hexagonal Mn4SiC2As in P-6m2, #187 was studied in PBEsol+DMFT (remark: not the ground state), where its linear specific heat coefficient γ equals 94.72 mJ/(mol K²).

Within PBEsol+DMFT, tetragonal V2In in I4/mmm, #139 is found to have a linear specific heat coefficient γ of 6.966 mJ/(mol K²).

Within PBEsol+DMFT, TiCr2 in Fd-3m is found to have a linear specific heat coefficient γ of 4.509 mJ/(mol K²).

Within PBEsol+DMFT, orthorhombic Ta2NbCN2 in Ama2, #40 (constrained to the Ta2VCN2 lattice) is found to have a linear specific heat coefficient γ of 3.024 mJ/(mol K²).

Within PBEsol+DMFT, VRu2 in Immm (-1.6% biaxial strain in the (100) plane) is found to have a linear specific heat coefficient γ of 12.366 mJ/(mol K²).

Within PBEsol+DMFT, orthorhombic VFe3Mn2Ge2N2 in Fmm2, #42 is found to have a linear specific heat coefficient γ of 61.02 mJ/(mol K²).

Within PBEsol+DMFT, tetragonal rubidium copper trichloride (100) (RbCuCl3) in I4/mcm, #140 (d_slab = 3.5 Å) (remark: doubtful: the k-mesh, or the interpolation on it, may be too coarse) is found to have a linear specific heat coefficient γ of 4.870 mJ/(mol K²).

orthorhombic LaCo2AsN in Cmcm, #63 was studied in PBEsol+DMFT, where its linear specific heat coefficient γ equals 27.620 mJ/(mol K²).

hexagonal Hf6VAs2 in P-62m, #189 was studied in PBEsol+DMFT, where its linear specific heat coefficient γ equals 15.831 mJ/(mol K²).

Within PBEsol+DMFT, L12 PtNi3 in Pm-3m (+2% biaxial strain in the (110) plane) is found to have a linear specific heat coefficient γ of 45.48 mJ/(mol K²).

Within PBEsol+DMFT, orthorhombic Fe6GaGe in Amm2, #38 is found to have a linear specific heat coefficient γ of 213.44 mJ/(mol K²).

triclinic BaAg2VSeS3 in P1, #1 was studied in PBEsol+DMFT, where its linear specific heat coefficient γ equals 43.120 mJ/(mol K²).